- rhombohedral gallium monotelluride in R3m: r2SCAN and r2SCAN+rVV10 largest Pockels coefficient 2.45 pm/V, largest n3r 69.1 pm/V, largest n3r over the permittivity along the field 6.04 pm/V
- TiTa3B4 in Pmm2: r2SCAN volume 11.0 Å³ per atom
- monoclinic Ge₃SbTe₆ in P2₁/m: r2SCAN+rVV10 states at the Fermi level per eV per atom of its element (Ge 4s) 0.12, states at the Fermi level per eV per atom of its element (Ge 4p) 0.069, states at the Fermi level per eV per atom of its element (Sb 5s) 0.011, states at the Fermi level per eV per atom of its element (Sb 5p) 0.081, states at the Fermi level per eV per atom of its element (Te 5s) 0.009, states at the Fermi level per eV per atom of its element (Te 5p) 0.27
- orthorhombic Sc₂NiAs in Amm2: PET-OMat-S (machine-learned potential) lowest optical phonon at the zone centre (negative if imaginary) 124.7 cm⁻¹
- TlSbF6 in R-3, on the lattice of TlUF6: PBEsol hole mass (harmonic mean over directions) 2.818 m_e
- tetragonal Sc₂OsTl in P4/mmm: r2SCAN reflectance (450 nm) 49 %, reflectance (550 nm) 53 %, reflectance (633 nm) 57 %, reflectance (650 nm) 57 %
- monoclinic molybdenum dioxydibromide in Cc: HSE06 calculated layer band gap 2.20 eV
- orthorhombic InGaAlSb₃ in Imm2: r2SCAN+rVV10 mean phonon frequency (In) 120 cm-1, mean phonon frequency (Ga) 157 cm-1, mean phonon frequency (Al) 273 cm-1, mean phonon frequency (Sb) 124 cm-1
- Sr3ZrV2O9 in C2: r2SCAN+U mean spins with what they induce (V) 1 μB
- cubic tellurium in Pm3̄m: r2SCAN+rVV10 mean Bader charge (Te) 0.00 e
- rhombohedral Li₇NiPd₁₂B₄ in R3: r2SCAN density 7.68 g/cm³, energy above competing phases 34 meV/atom, cohesive energy 4.13 eV/atom, states at Fermi level 0.38 per eV per atom
- monoclinic GaAl₂N₃ in Cc: r2SCAN (remark: signs depend on the cell's orientation) piezoelectric stress coefficient (e11) 0.38 C/m², piezoelectric stress coefficient (e12) -0.37 C/m², piezoelectric stress coefficient (e13) -0.01 C/m², piezoelectric stress coefficient (e15) 0.26 C/m², piezoelectric stress coefficient (e24) 0.28 C/m², piezoelectric stress coefficient (e26) -0.37 C/m²